Computed values

compound, space group, system, theory, remark, q_max (most positive stable charge) [e], lowest stable q [e]
4H-SiC, P63mc, C on Si's site next to O on C's site, HSE06 hybrid DFT, shallow levels aren't counted, 2, 0